Calculated properties

r2SCAN predicts that BiPtSbO6 in P-31c (T/K = 300) has a cubic forces at classical thermal displacements percent of harmonic of 13, a four phonon percent of heat carrying phonons scattering of 8 and a tunnelling percent of conductivity of 4. r²SCAN+rVV10 predicts that CaLaAsS in R3m has a field gradient Vzz (S) of -1.34 ×10²¹ V/m², a field gradient's asymmetry (S) of 0.00, a quadrupole coupling size (S) of 2.24 MHz and a highest NQR line (S) of 1.12 MHz. PBEsol predicts that CoPtSi$_{4}$ in No. 166 has a lowest optical phonon at the zone centre (negative if imaginary) of 86.64 cm⁻¹, a resistivity from phonons at 300 K (in the basal plane) of 10.70 μΩ cm, a resistivity from phonons at 300 K (along c) of 15.63 μΩ cm, an electron-phonon coupling constant λ of 0.267 and an electrons' mean free path at 300 K of 15.26 nm. r2SCAN gives Ti$_{3}$Pd$_{4}$Sb$_{4}$ in No. 121 a largest shear thickness coupling k2 of 0.2 %, a largest clamped film e31f of 0.18 C/m² and a largest harvesting figure of 0.15 GPa. HSE06 with r²SCAN's spin-orbit shift predicts that a bilayer with PtSe$_{2}$ on top of WTe$_{2}$ has a calculated lower sheet's gap of 1.139 eV and a calculated upper sheet's gap of 1.741 eV. r2SCAN predicts that FrLi(NH$_{2}$)$_{2}$ in No. 180 has a nearest neighbours (N–H) of 1.02 Å, a nearest neighbours (Li–N) of 2.11 Å and a nearest neighbours (Fr–N) of 3.45 Å. r²SCAN+rVV10 predicts that Fm-3m ScAs(100) on P63/mmc MoSe2(0001) (remark: this method failed a lab check: work of separation) has a work of separation of 0.37 J/m². PBEsol predicts that substitutional arsenic on the nitrogen site in Ti$_{4}$BN$_{2}$ in No. 63 (sublattice concentration 1/12) has a substitution energy of 5.21 eV. HSE06 predicts that substitutional lanthanum on the strontium site in Sr$_{2}$MgBiSb in No. 36 (Wyckoff site 4a, x = 0, y = 0.03, z = 0) has a transition level above valence band (+1/0) of 1.16 eV and a transition level below conduction band (+1/0) of 0.02 eV. r2SCAN gives Ge13Si16P3 in P1 a mean Bader charge (Ge) of -0.13 e, a mean Bader charge (Si) of 0.33 e and a mean Bader charge (P) of -1.20 e. r²SCAN+U predicts that Mg3NpO6 in R-3 has a magnetic moment of 0.00 μB per atom. r2SCAN gives K$_{3}$CeAc$_{3}$O$_{8}$ in No. 166 an energy above hull of 55 meV/atom, a cohesive energy of 5.60 eV/atom, a density of 5.70 g/cm³ and a formation energy with spin-orbit coupling of -2.942 eV/atom. r2SCAN gives BaSrInSn in No. 38 an elastic constant (C11) of 62.6 GPa, an elastic constant (C12) of 17.4 GPa, an elastic constant (C13) of 15.7 GPa, an elastic constant (C22) of 51.4 GPa, an elastic constant (C23) of 16.6 GPa and an elastic constant (C33) of 53.8 GPa. HSE06 predicts that Ca$_{4}$Mg$_{4}$Si$_{3}$Ge in No. 107 ((001)-plane biaxial strain: +1.5%) has a volume of 23.9 Å³ per atom. r2SCAN gives Y$_{2}$MgSe$_{4}$ in No. 227 a formation energy of -1.99 eV per atom. r²SCAN+rVV10 gives C$_{8}$H$_{7}$EuO$_{9}$S in No. 2 a bulk modulus of 34 GPa. r2SCAN predicts that Fe4Al3 in I4/mmm has a states at the Fermi level per eV per atom of its element (Fe 3d) of 0.38 and a states at the Fermi level per eV per atom of its element (Al 3p) of 0.15. HSE06 with spin–orbit coupling predicts that electrons in defect chalcopyrite ZnGa2Te4 in I-4 has a highest power factor over relaxation time (300 K) of 10 ×10¹⁰ W/(m K² s), a highest power factor over relaxation time (600 K) of 35 ×10¹⁰ W/(m K² s) and a highest power factor over relaxation time (900 K) of 64 ×10¹⁰ W/(m K² s). r2SCAN predicts that BaSr$_{2}$F$_{8}$ in No. 71 has a calculated whole band gap of the insulating spin of 8.69 eV. r2SCAN gives a neutral Ni vacancy in Ni21Ge2B6 in Fm-3m (site 4a at 0 0 0, Ni-rich) a unrelaxed formation energy of 0.82 eV and a change of net moment of -1.1 μB. r2SCAN gives Na$_{3}$NiH$_{5}$ in No. 63 an energy above hull of 9 meV/atom, a cohesive energy of 2.42 eV/atom and a density of 2.29 g/cm³. r²SCAN+U gives Na2HgNiF6 in P21/c a Neel temperature of 3.0 K, a mean field temperature of 5.3 K, a Curie Weiss temperature of -8.4 K, a magnon bandwidth of 2.0 meV and a fastest magnon speed of 1.2 km/s. r2SCAN gives ScMo2N3 in P-1 a magnetic moment of 0.00 μB per atom. r²SCAN+rVV10 predicts that C$_{18}$H$_{15}$ClN$_{4}$O$_{2}$ in No. 2 has an electrons per atom (filled shells, C 2p) of 2.7, a band centre from the valence band top (filled shells, C 2p) of -5.42 eV, an electrons per atom (filled shells, H 1s) of 0.6, a band centre from the valence band top (filled shells, H 1s) of -6.54 eV, an electrons per atom (filled shells, O 2p) of 4.8 and a band centre from the valence band top (filled shells, O 2p) of -4.77 eV. r²SCAN+rVV10 predicts that Cs$_{2}$PtO$_{2}$ in No. 139 has an electron mass (in the ab plane) of 46 m_e and an electron mass (along c) of 41 m_e. r2SCAN predicts that VCoNi$_{2}$ in No. 119 has a volume of 11.0 Å³ per atom. PBEsol gives Ta$_{2}$Co in No. 140 a lowest optical phonon at the zone centre (negative if imaginary) of 99.73 cm⁻¹. r2SCAN gives ZrRh$_{2}$ in No. 227 a volume of 16.4 Å³ per atom. LC-ωPBE predicts that Cu$_{6}$SnMoS$_{8}$ in No. 216 (at 8 GPa) has a calculated smallest direct gap of 6.646 eV. r2SCAN predicts that Sr$_{2}$NiPd$_{3}$As$_{4}$ in No. 115 has a unscreened plasma energy of free electrons of 3.97 eV, a least unscreened plasma energy over polarisations of 1.64 eV, a lowest plasmon of 14.82 eV, a plasmonic quality −ε1/ε2 at 633 nm of 0.67, a sunlight absorbed by an opaque piece of 41 % and a daylight through a 10 nm film of 49 %. RPA@r²SCAN predicts that AuCu in I41/amd has a formation energy of -0.07 eV per atom. When AuCu (phase not stated) is measured, the formation enthalpy is -4.46 kcal/mol (298.15 K). r2SCAN predicts that Tb2Ni2Al in Immm has a highest phonon frequency of 300 cm-1, a mean phonon frequency of 143 cm-1, a Debye temperature of the mean phonon frequency of 275 K, a widest phonon gap of 46 cm-1, a zero point energy of 26.7 meV/atom and an isochoric specific heat at 298 K of 0.257 J/(g K).